Calculated properties

Formula, Symmetry, lab value, Method, Remark, Result
K2PbVCl6, No. 2, -, r²SCAN+U+rVV10, -, energy above the convex hull 47 meV per atom; density 3.30 g/cc; energy of formation including the spin-orbit interaction -1.742 eV atom⁻¹
K2LiAlH6, No. 166, density = 1.571 g/cm³, DFT (r2SCAN), -, energy above the convex hull 0.0 meV per atom; cohesive energy per atom 2.46 eV atom⁻¹; density 1.62 g/cc
Na3LaNd2Se6, C2/m, -, r²SCAN+rVV10, 4f levels left out, energy above the convex hull 0.0 meV per atom; density 4.93 g/cc
Li2SrIrF8, No. 2, -, DFT (r2SCAN), -, energy above the convex hull 76 meV per atom; cohesive energy per atom 4.38 eV atom⁻¹; density 4.53 g/cc; energy of formation including the spin-orbit interaction -2.798 eV atom⁻¹
BaPuCl4, C2/c, -, r²SCAN+rVV10, -, energy above the convex hull 6 meV per atom; cohesive energy per atom 4.55 eV atom⁻¹; density 5.06 g/cc; energy of formation including the spin-orbit interaction -2.637 eV atom⁻¹
RaEuF5, No. 15, -, DFT (r2SCAN), -, energy above the convex hull 0.0 meV per atom; cohesive energy per atom 5.21 eV atom⁻¹; density 6.88 g/cc; energy of formation including the spin-orbit interaction -4.069 eV atom⁻¹
čejkaite (Na4UO2(CO3)3), No. 9, Na4UO2(CO3)3 (čejkaite): density = 3.67 g/cm³, DFT (r2SCAN), -, energy above the convex hull 0.0 meV per atom; cohesive energy per atom 5.53 eV atom⁻¹; density 3.78 g/cc; energy of formation including the spin-orbit interaction -2.172 eV atom⁻¹
C12H11ClN4O4, P-1, -, r²SCAN+rVV10, -, energy above the convex hull 309 meV per atom; cohesive energy per atom 4.92 eV atom⁻¹; density 1.65 g/cc
Cs3Pb2CuF9, No. 12, -, r²SCAN+U, -, energy above the convex hull 14 meV per atom; density 5.91 g/cc; energy of formation including the spin-orbit interaction -2.559 eV atom⁻¹
CsAgMnCl6, P312, -, r²SCAN+U+rVV10, -, energy above the convex hull 109 meV per atom; density 3.00 g/cc
Bi2TiO5, No. 36, -, DFT (r2SCAN), -, energy above the convex hull 14 meV per atom; cohesive energy per atom 5.00 eV atom⁻¹; density 7.31 g/cc; energy of formation including the spin-orbit interaction -1.952 eV atom⁻¹
NH4TlBr3, P1, -, r²SCAN+rVV10, -, energy above the convex hull 21 meV per atom; cohesive energy per atom 2.94 eV atom⁻¹; density 4.31 g/cc; energy of formation including the spin-orbit interaction -0.604 eV atom⁻¹
TlBi2FeO6, No. 14, -, r²SCAN+U, -, energy above the convex hull 58 meV per atom; density 9.58 g/cc; energy of formation including the spin-orbit interaction -1.169 eV atom⁻¹
SrCuPuS3, No. 63, -, DFT (r2SCAN), -, energy above the convex hull 0.0 meV per atom; cohesive energy per atom 4.79 eV atom⁻¹; density 6.01 g/cc; energy of formation including the spin-orbit interaction -1.810 eV atom⁻¹
Sr6Mg2P, No. 14, -, DFT (r2SCAN), -, energy above the convex hull 76 meV per atom; cohesive energy per atom 2.27 eV atom⁻¹; density 2.53 g/cc
KHg(BC3N3)(CN), No. 14, -, DFT (r2SCAN), -, energy above the convex hull 433 meV per atom; cohesive energy per atom 5.15 eV atom⁻¹; density 2.78 g/cc; energy of formation including the spin-orbit interaction 0.040 eV atom⁻¹